First-principles data

indium aluminum oxide In$_{3}$AlO$_{6}$ (No. 148), Mg replacing In (MgIn), in the growth regime where the defect forms most readily by r2SCAN with HSE06 band edges → formation energy at the VBM for charge state +2 1.11 eV, formation energy at the VBM for charge state 0 1.89 eV, formation energy at the VBM for charge state -1 2.99 eV
thortveitite-type Sc$_{2}$Si$_{2}$O$_{7}$, Sc vacancy (VSc), in the growth regime where the defect forms most readily by r2SCAN with HSE06 band edges → formation energy at the VBM for charge state +1 5.67 eV, formation energy at the VBM for charge state -2 9.99 eV, formation energy at the VBM for charge state -3 12.74 eV
Ag$_{3}$Cu$_{3}$P$_{2}$S$_{8}$ (No. 1), Mn replacing Cu (MnCu), 1a (0.49, 0.86, 0.75), allowed μ$_{i}$ giving the lowest defect ΔH$_{f}$ by r2SCAN with HSE06 band edges → formation energy at the VBM for charge state -1 3.59 eV, formation energy at the VBM for charge state -2 5.65 eV, formation energy at the VBM for charge state -3 8.80 eV
anatase (TiO$_{2}$), O vacancy (VO), in the growth regime where the defect forms most readily by r2SCAN with HSE06 band edges (remark: further charges may be stable) → formation energy at the VBM for charge state +2 -5.81 eV, formation energy at the VBM for charge state 0 1.34 eV
KPO$_{3}$ (No. 14), S replacing O (SO), 4e (0.27, 0.55, 0.03), under optimal growth conditions for forming this defect by r2SCAN with HSE06 band edges (remark: further charges may be stable) → formation energy at the VBM for charge state +2 -2.49 eV, formation energy at the VBM for charge state +1 -1.07 eV
lanthanum aluminum oxide La$_{3}$AlO$_{6}$ (No. 36), F replacing O (FO), 8b position, fractional coordinates 0.16, 0.01, 0.27, optimal growth conditions for forming the defect by r2SCAN with HSE06 band edges (remark: further charges may be stable) → formation energy at the VBM for charge state +1 -3.72 eV
TlBiTe2 (R-3m), interstitial H, in the growth that favours it most by r2SCAN+rVV10 with HSE06 band edges → formation energy at the VBM for charge state +1 1.34 eV, formation energy at the VBM for charge state -1 2.34 eV
Ag$_{2}$SnTe$_{2}$Se (No. 36), Se antisite on the Te site (SeTe), in the growth regime where the defect forms most readily by r2SCAN+rVV10 with HSE06 band edges → formation energy at the VBM for charge state 0 0.05 eV